NaBH4 (P42/nmc), (110) surface; band alignment in G0W0 (on r2SCAN's bands); surface G₀W₀ ionization energy (IE) of the lowest-energy facet: 9.37 eV; surface one-shot GW electron affinity at the most stable facet: -0.37 eV
ScZnKTe<sub>3</sub> (No. 63); r2SCAN+rVV10; convex hull distance ΔE<sub>hull</sub>: 7 meV/atom; cohesion energy: 3.55 eV per atom; theoretical density: 4.85 g/cm^3; energy of formation including the spin-orbit interaction: -1.152 eV per atom
MoWSe<sub>4</sub> (No. 187), valence-band holes; r2SCAN + spin-orbit coupling (remark: The undoped crystal's own electrons and holes change the coefficient by 10 μV/K or more up to 10¹⁸ per cm³ at 900 K, and the second set's often at heavier doping and lower temperature too. Those values hang on the gap, and on giving electrons and holes the same relaxation time. r2SCAN usually makes a gap too narrow. HSE06 gives these bands a gap of 1.27 eV); Seebeck coefficient S at T = 600 K and doping concentration 1e+18 cm⁻³: 608 μV K⁻¹; Seebeck coefficient S at T = 600 K and doping concentration 1e+19 cm⁻³: 410 μV K⁻¹; Seebeck coefficient S at T = 600 K and doping concentration 1e+20 cm⁻³: 216 μV K⁻¹; Seebeck coefficient S at T = 600 K and doping concentration 1e+21 cm⁻³: 61 μV K⁻¹
aravaipaite (Pb<sub>3</sub>AlF<sub>9</sub>·H<sub>2</sub>O) (No. 2); r2SCAN meta-GGA; calculated bandgap: 5.3 eV